DFT results

## sodium calcium iodide (Na2Ca3I8) in #12
r²SCAN+rVV10 results
electron occupation of the 5p subshell per iodine atom: 5.7
centroid of the occupied I 5p PDOS (E_VBM = 0): -1.17 eV

## osmium trioxide difluoride in #14
r²SCAN+rVV10 results
electron occupation of the 5d subshell per osmium atom: 4.5
centroid of the occupied Os 5d PDOS (E_VBM = 0): -5.18 eV
electron occupation of the 2p subshell per oxygen atom: 4.4
centroid of the occupied O 2p PDOS (E_VBM = 0): -2.09 eV
electron occupation of the 2p subshell per fluorine atom: 5.5
centroid of the occupied F 2p PDOS (E_VBM = 0): -2.36 eV

## Sc2Zr in R32
DFT-r2SCAN results
electron occupation of the 3d subshell per scandium atom: 1.8
DOS-weighted average of E − EF over occupied Sc 3d states: -0.92 eV
electron occupation of the 4d subshell per zirconium atom: 3.2
DOS-weighted average of E − EF over occupied Zr 4d states: -0.99 eV

## Ag1 C2 Mg1 O6 in #2
DFT-r2SCAN results
electron occupation of the 4d subshell per silver atom: 9.5
centroid of the occupied Ag 4d PDOS (E_VBM = 0): -2.74 eV
electron occupation of the 2p subshell per carbon atom: 1.4
centroid of the occupied C 2p PDOS (E_VBM = 0): -6.66 eV
electron occupation of the 2p subshell per oxygen atom: 4.8
centroid of the occupied O 2p PDOS (E_VBM = 0): -3.86 eV